Computed values

Crystal & Symmetry & System & Method & Remark & Result \\
\hline
Mg2HgCdS4 & I-42m & Hg on Cd's site, in the growth that favours it most & r²SCAN with HSE06 band edges & - & E$_{form}$ at the VBM (q = +2) -0.42 eV; E$_{form}$ at the VBM (q = 0) 0.08 eV \\
beta-LiAsSe$_{2}$ & - & Se$_{As}$ center, in the growth that favours it most & r²SCAN with HSE06 band edges & - & E$_{form}$ at the VBM (q = +1) 0.06 eV; E$_{form}$ at the VBM (q = 0) 0.60 eV; E$_{form}$ at the VBM (q = -1) 1.21 eV \\
2H-WS2 & P63/mmc & Mo on W's site, in the growth that favours it most & r²SCAN+rVV10 with HSE06 band edges & - & E$_{form}$ at the VBM (q = 0) -0.05 eV \\
O12 Sc6 W1 & R$\bar{3}$ & Mn$_{Sc}$ center, in the growth that favours it most & r²SCAN with HSE06 band edges & further charges may be stable & E$_{form}$ at the VBM (q = +2) -2.56 eV; E$_{form}$ at the VBM (q = +1) -1.88 eV; E$_{form}$ at the VBM (q = -1) 3.40 eV \\
As4 Be2 Ge1 Sn1 & I$\bar{4}$ & Al$_{Be}$ center, site 2c at 0 0.5 0.25, in the growth that favours it most & r²SCAN with HSE06 band edges & - & E$_{form}$ at the VBM (q = +1) -0.23 eV; E$_{form}$ at the VBM (q = 0) 1.05 eV \\
Cl1 Hg2 P3 & C2/c & O$_{Cl}$ center, in the growth that favours it most & r²SCAN with HSE06 band edges & - & E$_{form}$ at the VBM (q = +1) 0.11 eV; E$_{form}$ at the VBM (q = 0) 1.80 eV; E$_{form}$ at the VBM (q = -1) 2.50 eV \\
monoclinic Bi$_{2}$O$_{3}$ & - & C$_{O}$ center, site 4e at 0.28 0.2 0.21, in the growth that favours it most & r²SCAN with HSE06 band edges & further charges may be stable & E$_{form}$ at the VBM (q = -2) 8.91 eV \\
SrCaZnP2 & Cmc21 & Li on Sr's site, in the growth that favours it most & r²SCAN with HSE06 band edges & - & E$_{form}$ at the VBM (q = 0) 1.47 eV; E$_{form}$ at the VBM (q = -1) 1.49 eV \\
coesite (SiO$_{2}$) & - & As$_{Si}$ center, site 8f at 0.22 0.41 0.46, in the growth that favours it most & r²SCAN with HSE06 band edges & - & E$_{form}$ at the VBM (q = +1) -2.10 eV; E$_{form}$ at the VBM (q = 0) 2.16 eV; E$_{form}$ at the VBM (q = -1) 6.43 eV \\
O4 Sn1 Ti1 & Cm & F$_{O}$ center, site 2a at 0.12 0 0.78, in the growth that favours it most & r²SCAN with HSE06 band edges & further charges may be stable & E$_{form}$ at the VBM (q = +1) -2.84 eV; E$_{form}$ at the VBM (q = 0) 0.27 eV \\
Cu3 P1 Se4 & I$\bar{4}$2m & Cl$_{Se}$ center, in the growth that favours it most & r²SCAN with HSE06 band edges & - & E$_{form}$ at the VBM (q = -1) 1.38 eV \\
Bi6 O20 P4 Sr1 & P$\bar{1}$ & Sn$_{Bi}$ center, site 2i at 0.19 0.7 0.67, in the growth that favours it most & r²SCAN with HSE06 band edges & further charges may be stable & E$_{form}$ at the VBM (q = +1) -1.05 eV; E$_{form}$ at the VBM (q = 0) 1.37 eV; E$_{form}$ at the VBM (q = -1) 3.67 eV \\
ordered Cd$_{0.5}$Zn$_{0.5}$Te & R3m & Te$_{Cd}$ center, in the growth that favours it most & r²SCAN+rVV10 with HSE06 band edges & - & E$_{form}$ at the VBM (q = +2) 1.05 eV; E$_{form}$ at the VBM (q = +1) 1.19 eV; E$_{form}$ at the VBM (q = 0) 1.74 eV; E$_{form}$ at the VBM (q = -1) 2.85 eV; E$_{form}$ at the VBM (q = -2) 4.08 eV \\
O6 Pb2 Ti1 Zr1 & R3m & H$_{O}$ center, site 9b at 0.17 0.83 0.29, in the growth that favours it most & r²SCAN with HSE06 band edges & - & E$_{form}$ at the VBM (q = +1) -0.18 eV; E$_{form}$ at the VBM (q = 0) 3.06 eV; E$_{form}$ at the VBM (q = -1) 6.73 eV \\
SrZr4(PO4)6 & R-3 & O vacancy, site 18f at 0.0 0.18 0.09, in the growth that favours it most & r²SCAN with HSE06 band edges & - & E$_{form}$ at the VBM (q = +2) -4.70 eV; E$_{form}$ at the VBM (q = +1) -0.97 eV; E$_{form}$ at the VBM (q = 0) 1.67 eV; E$_{form}$ at the VBM (q = -1) 7.32 eV; E$_{form}$ at the VBM (q = -2) 13.89 eV \\
ordered Ga$_{0.875}$Al$_{0.125}$Sb & F$\bar{4}$3m & Mg$_{Al}$ center, in the growth that favours it most & r²SCAN+rVV10 with HSE06 band edges & - & E$_{form}$ at the VBM (q = 0) 0.81 eV; E$_{form}$ at the VBM (q = -1) 0.83 eV \\
Ag1 Al1 Mg2 Se4 & I$\bar{4}$2m & V$_{Mg}$ center, in the growth that favours it most & r²SCAN+rVV10 with HSE06 band edges & further charges may be stable & E$_{form}$ at the VBM (q = +3) 2.17 eV; E$_{form}$ at the VBM (q = +2) 1.87 eV; E$_{form}$ at the VBM (q = -1) 2.80 eV; E$_{form}$ at the VBM (q = -2) 4.28 eV \\
B2 Ba2 Mg1 O6 & R$\bar{3}$m & F$_{O}$ center, in the growth that favours it most & r²SCAN with HSE06 band edges & - & E$_{form}$ at the VBM (q = +1) -2.13 eV; E$_{form}$ at the VBM (q = 0) 2.55 eV; E$_{form}$ at the VBM (q = -1) 6.17 eV \\
ordered Cd$_{0.5}$Zn$_{0.5}$Se & Cm & V$_{Se}$ center, site 2a at 0.93 0 0.32, in the growth that favours it most & r²SCAN+rVV10 with HSE06 band edges & further charges may be stable & E$_{form}$ at the VBM (q = +2) -0.10 eV; E$_{form}$ at the VBM (q = +1) 1.34 eV; E$_{form}$ at the VBM (q = 0) 2.08 eV \\
Bi2 O6 Sr1 & P$\bar{3}$1m & F$_{O}$ center, in equilibrium with the phases into which the crystal would decompose & r²SCAN with HSE06 band edges & further charges may be stable & E$_{form}$ at the VBM (q = +1) -1.18 eV \\
BaIn2O4 & P21/c & interstitial O, in the growth that favours it most & r²SCAN with HSE06 band edges & further charges may be stable & E$_{form}$ at the VBM (q = 0) 1.71 eV; E$_{form}$ at the VBM (q = -1) 3.62 eV; E$_{form}$ at the VBM (q = -2) 5.35 eV \\
C1 N4 Si2 & Aea2 & Sn$_{C}$ center, in equilibrium with the phases into which the crystal would decompose & r²SCAN with HSE06 band edges & further charges may be stable & E$_{form}$ at the VBM (q = +3) 3.23 eV; E$_{form}$ at the VBM (q = +2) 2.92 eV; E$_{form}$ at the VBM (q = +1) 3.40 eV; E$_{form}$ at the VBM (q = 0) 4.32 eV; E$_{form}$ at the VBM (q = -1) 7.07 eV; E$_{form}$ at the VBM (q = -2) 10.74 eV \\
chalcopyrite GaAs$_{0.5}$P$_{0.5}$ & - & V$_{Ga}$ center, in the growth that favours it most & r²SCAN with HSE06 band edges & further charges may be stable & E$_{form}$ at the VBM (q = +1) 2.70 eV; E$_{form}$ at the VBM (q = 0) 3.54 eV; E$_{form}$ at the VBM (q = -1) 3.85 eV; E$_{form}$ at the VBM (q = -2) 4.58 eV; E$_{form}$ at the VBM (q = -3) 5.51 eV \\
Cu2 Ge1 Hg1 S2 Se2 & C2 & Cr$_{Cu}$ center, in the growth that favours it most & r²SCAN with HSE06 band edges & further charges may be stable & E$_{form}$ at the VBM (q = +3) 1.70 eV; E$_{form}$ at the VBM (q = +1) 0.88 eV \\